r2SCAN+rVV10 gives melt-quenched amorphous Al23Y13.6Sr6O50.5N6.9 (remark: a learned potential made the glass) a mass density of 4.06 g/cc.

HSE gives rhombohedral YGe2Si6O (R-3m) a calculated band-gap energy of 1.00 eV.

r2SCAN+rVV10 gives Fm-3m CaSe(100) on P4/nmm LaCuOSe(100) an ideal work of separation of 0.811 J m⁻², a d_min (film–substrate) of 2.46 Å and an interface dipole Δ of 0.719 eV.

r²SCAN predicts that SrZn2O3 (Immm) has a ΔEf of -2.09 eV per atom.

r2SCAN with spin–orbit coupling gives free holes in monoclinic lithium propanoate (P2_1/c) (remark: The holes are so heavy that they may hop rather than move in bands, which the calculation assumes) a (S²σ/τ)_max at T = 600 K of 4.0 ×10¹⁰ W/(m K² s) and a (S²σ/τ)_max at T = 900 K of 4.3 ×10¹⁰ W/(m K² s).

r²SCAN gives CaMn4Sb12 (Im-3) a calculated band-gap energy of 0.00 eV.

r2SCAN+rVV10 gives C18H14OS2 (P-1) a hull distance of 181 meV/atom, a cohesive energy of the solid of 5.18 eV per atom and a ρ of 1.47 g/cc.

r2SCAN+rVV10 gives hexagonal tungsten(IV) selenide (P-6m2) a dE_g/dP of -97.6 meV/GPa, a calculated band-gap deformation potential dE_g/d ln V of 3.41 eV, a calculated logarithmic volume derivative of the minimum direct bandgap of -0.79 eV and a bulk modulus of elasticity of 34.9 GPa. In experiments on WSe2 (P63/mmc), the bulk modulus is 72 GPa.

r2SCAN with HSE06 band edges gives a N substitutional on S in orthorhombic ZnBe2S3 (Fdd2) (Wyckoff site 16b, x = 0.02, y = 0.42, z = 0.62) a transition level ε(-/0) measured from the VBM of 0.54 eV and a transition level ε(-/0) measured down from the CBM of 3.56 eV.

r²SCAN predicts that tetragonal AgBS2 (I-42d) has an rms displacement of Ag along c at 298 K of 0.145 Å, a root mean square atomic displacement (Ag, ⊥ c, 298 K) of 0.133 Å, an rms displacement of B along c at 298 K of 0.094 Å, a root mean square atomic displacement (B, ⊥ c, 298 K) of 0.087 Å, an rms displacement of S along c at 298 K of 0.108 Å and a root mean square atomic displacement (S, ⊥ c, 298 K) of 0.085 Å.

r2SCAN with spin–orbit coupling gives CB electrons in chalcopyrite MgGeSb2 (remark: The undoped crystal's own electrons and holes change the coefficient by 10 μV/K or more up to 10¹⁸ per cm³ at 600 K and up to 10¹⁹ at 900 K, and the second set's often at heavier doping and lower temperature too. Those values hang on the gap, and on giving electrons and holes the same relaxation time. r2SCAN usually makes a gap too narrow. HSE06 gives these bands a gap of 0.87 eV) a maximum PF/τ at 300 K with a Seebeck coefficient of at least 100 μV/K in magnitude of 21 ×10¹⁰ W/(m K² s).

r²SCAN predicts that cubic Hg3Tl (Pm-3m) has an interband ε2 at 0.5 eV of 34, an interband ε2 at 0.75 eV of 14, an interband ε2 at 1 eV of 6.4, an interband ε2 at 1.25 eV of 7.1, an interband ε2 at 1.5 eV of 8.8 and an interband ε2 at 2 eV of 9.3.

HSE06 with spin–orbit coupling predicts that free holes in monoclinic Sr5CaTe6 (C2/m) has a Seebeck coefficient (1e+18 cm⁻³ doping, 600 K) of 550 μV/K, a Seebeck coefficient (1e+19 cm⁻³ doping, 600 K) of 353 μV/K, a Seebeck coefficient (1e+20 cm⁻³ doping, 600 K) of 170 μV/K and a Seebeck coefficient (1e+21 cm⁻³ doping, 600 K) of 52 μV/K.

r2SCAN+rVV10 gives amorphous C76H13Si11 at 2.675 g/cm³ (remark: a learned potential made the glass; this method failed its lab check; its conductivities tend to be low) a thermal conductivity (Allen-Feldman, 300 K) of 1.43 W/mK and an α(300 K) of 0.710 mm²/s.

r2SCAN with spin–orbit coupling gives monoclinic AlAsS3 (C2/m) a spin splitting ΔEVB of 0.00 meV, a VB spin-splitting coefficient α of 0.00 eV Å, a conduction-band spin splitting of 0.00 meV and a spin-splitting strength α in the conduction band of 0.00 eV Å.

GGA-PBEsol gives tetragonal ZrNbCB (P4/mmm) an average volume per atom of 12.3 Å3/atom.